Simulation summary

1. Co2FeGa (space group Fm-3m), (1 1 0) facet, slab: large: the study of adsorption in BEEF-vdW (on RPBE's structures) BEEF-vdW ensemble uncertainty in the H adsorption energy 0.08 eV, BEEF-vdW ensemble uncertainty in the Cl adsorption energy 0.13 eV, BEEF-vdW ensemble uncertainty in the adsorption energy difference between H and Cl 0.14 eV